[PBE] RuNi (#166): cell volume V (hexagonal axes, Z = 3) = 74.98 Å³
[PBEsol] CuY (#221): unit-cell volume = 40.16 Å³, number of atoms in the cell = 2
[rVV10] Ca3AsBrCl2 (#123): unit cell volume = 196.3 Å³, number of formula units Z = 1, volume per atom = 28.05 Å³
[r2SCAN] ScLu3S3O4 (#38): conventional cell volume = 339.5 Å³, number of formula units Z = 2
[CHGNet 0.3.0 (machine-learned potential)] FeSi (#14): unit-cell volume (Z = 4) = 87.62 Å³
[r2SCAN] Be2Si3O8 (#5): unit cell volume = 608.9 Å³, number of atoms in the cell = 52, volume per atom = 11.71 Å³
[PET-MAD-S 1.6 (machine-learned potential)] ScAuS2 (P3m1): conventional cell volume (4 atoms) = 82.29 Å³
[r2SCAN] Sc6Co2Ru (Immm): cell volume V = 675.7 Å³, number of atoms in the cell = 36
[r2SCAN+rVV10] K2MgC2O6 (#164): volume of the unit cell = 140.6 Å³, number of formula units Z = 1, volume per atom = 12.78 Å³
[GFN1-xTB (tight binding)] Al2Ga2NAs2P (#8): unit-cell volume (Z = 4) = 621.0 Å³
[r2SCAN] Ir7Fe (#225): unit cell volume (32 atoms) = 450.6 Å³
[PET-MAD-S 1.6 (machine-learned potential)] InAg8 (#139): cell volume V = 321.5 Å³, number of formula units Z = 2, volume per atom = 17.86 Å³
[MACE-MPA-0 (machine-learned potential)] SrPdPb3 (Fmm2): cell volume V (Z = 4) = 604.5 Å³
[HSE12s+SOC] GaCuNiLa (#160): cell volume V (hexagonal axes, Z = 3) = 229.9 Å³
[r2SCAN] Magnéli phase V8O15: conventional cell volume (46 atoms) = 456.8 Å³
[WC] HfGeO4 (#65): unit-cell volume = 133.3 Å³, number of formula units Z = 2